Computed values

- DyMnGa in P-62m, No. 189: DFT-r2SCAN (remark: 4f moments left out) relative change in magnetic moment per unit volumetric strain, (dM/M)/(dV/V) 0.45, incompressibility K 74.9 GPa
- RhPd2Cu5 in I4/mmm, No. 139: DFT-r2SCAN relative change in magnetic moment per unit volumetric strain, (dM/M)/(dV/V) 5.54, incompressibility K 178 GPa
- Ta2Co3Ge in P63/mmc: DFT-r2SCAN relative change in magnetic moment per unit volumetric strain, (dM/M)/(dV/V) 10.7, incompressibility K 218 GPa
- Fe3O2(O2)3 in R-3m, No. 166: r²SCAN+U relative change in magnetic moment per unit volumetric strain, (dM/M)/(dV/V) 0.16, incompressibility K 156 GPa
- CaMnPdGe2 in I-4m2: DFT-r2SCAN relative change in magnetic moment per unit volumetric strain, (dM/M)/(dV/V) 0.49, incompressibility K 85.5 GPa
- Fe3Ni in P2/m, No. 10: DFT-r2SCAN relative change in magnetic moment per unit volumetric strain, (dM/M)/(dV/V) 0.45, incompressibility K 188 GPa
- Sr3FeN3 in P63/m, No. 176: DFT-r2SCAN relative change in magnetic moment per unit volumetric strain, (dM/M)/(dV/V) 0.21, incompressibility K 58.9 GPa
- Sr2NiO3Cl in P4/nmm, No. 129: r²SCAN+U relative change in magnetic moment per unit volumetric strain, (dM/M)/(dV/V) 0.62, incompressibility K 57.0 GPa
- FeRh3Zn2 in P4/mmm, No. 123: DFT-r2SCAN relative change in magnetic moment per unit volumetric strain, (dM/M)/(dV/V) 0.37, incompressibility K 201 GPa
- Cr2NiPt9 in P4/mmm: DFT-r2SCAN relative change in magnetic moment per unit volumetric strain, (dM/M)/(dV/V) 0.85, incompressibility K 238 GPa
- MnRhTeO6 in P-31c, No. 163: r²SCAN+U relative change in magnetic moment per unit volumetric strain, (dM/M)/(dV/V) 1.01, incompressibility K 107 GPa
- Hf3NbCo8 in R3m, No. 160: DFT-r2SCAN relative change in magnetic moment per unit volumetric strain, (dM/M)/(dV/V) 1.46, incompressibility K 190 GPa
- Nb6GaSb in Pm-3, No. 200: DFT-r2SCAN relative change in magnetic moment per unit volumetric strain, (dM/M)/(dV/V) 1.56, incompressibility K 174 GPa
- Sr2MnZn3Ge4 in P-4m2: DFT-r2SCAN relative change in magnetic moment per unit volumetric strain, (dM/M)/(dV/V) 0.22, incompressibility K 65.2 GPa
- Mn3RhTe8 in R-3m, No. 166: r²SCAN+rVV10 relative change in magnetic moment per unit volumetric strain, (dM/M)/(dV/V) 0.47, incompressibility K 30.8 GPa
- La4RhAl in F-43m, No. 216: DFT-r2SCAN relative change in magnetic moment per unit volumetric strain, (dM/M)/(dV/V) -0.19